{"compound": "triclinic Ca₄P₆O₁₉", "space_group": "P1̄, No. 2", "system": "self-trapped hole", "method": "r²SCAN", "self-trapping energy [eV]": 1.32, "height of the level above the top of the valence band [eV]": 2.83, "distortion energy E_dist [eV]": 1.51}
{"compound": "zincblende boron phosphide", "system": "self-trapped electron", "method": "r²SCAN", "remark": "no self-trapped carrier was found", "self-trapping energy [eV]": 0.00}
{"compound": "orthorhombic Lu₃B₅O₁₂", "space_group": "Pmna, No. 53", "system": "self-trapped hole", "method": "r²SCAN", "self-trapping energy [eV]": 0.96, "height of the level above the top of the valence band [eV]": 2.21, "distortion energy E_dist [eV]": 1.25, "migration barrier [eV]": 0.35}
{"compound": "MgCuAs", "space_group": "P4/nmm", "system": "self-trapped electron", "method": "r²SCAN", "remark": "no self-trapped carrier was found", "self-trapping energy [eV]": 0.00}
{"compound": "cubic cadmium telluride", "system": "self-trapped hole", "method": "r2SCAN+rVV10", "remark": "no self-trapped carrier was found", "self-trapping energy [eV]": 0.00}
{"compound": "klebelsbergite (Sb₄O₄(SO₄)(OH)₂)", "system": "self-trapped hole", "method": "r²SCAN", "self-trapping energy [eV]": 0.54, "height of the level above the top of the valence band [eV]": 1.66, "distortion energy E_dist [eV]": 1.12, "migration barrier [eV]": 0.17}
{"compound": "monoclinic Sr₈PtSi₂O₁₄", "space_group": "C2, No. 5", "system": "self-trapped electron", "method": "r²SCAN", "self-trapping energy [eV]": 1.55, "depth of the level below the bottom of the conduction band [eV]": 2.90, "distortion energy E_dist [eV]": 1.35}
{"compound": "LaGaTe2", "space_group": "P21/m", "system": "self-trapped electron", "method": "r2SCAN+rVV10", "remark": "no self-trapped carrier was found", "self-trapping energy [eV]": 0.00}
{"compound": "monoclinic terbium tantalate", "space_group": "C2/c, No. 15", "system": "self-trapped electron", "method": "r²SCAN", "self-trapping energy [eV]": 0.62, "depth of the level below the bottom of the conduction band [eV]": 1.61, "distortion energy E_dist [eV]": 0.99, "migration barrier [eV]": 0.17}
{"compound": "CaLaAgTe3", "space_group": "P21/m", "system": "self-trapped electron", "method": "r2SCAN+rVV10", "remark": "no self-trapped carrier was found", "self-trapping energy [eV]": 0.00}
{"compound": "tetragonal ordered CaGe₀.₅Si₀.₅N₂", "space_group": "I4̄, No. 82", "system": "self-trapped hole", "method": "r²SCAN", "self-trapping energy [eV]": 0.23, "height of the level above the top of the valence band [eV]": 0.89, "distortion energy E_dist [eV]": 0.66}
{"compound": "triclinic SbOF₃", "space_group": "P1̄, No. 2", "system": "self-trapped hole", "method": "r2SCAN+rVV10", "self-trapping energy [eV]": 1.46, "height of the level above the top of the valence band [eV]": 3.18, "distortion energy E_dist [eV]": 1.72, "migration barrier [eV]": 0.61}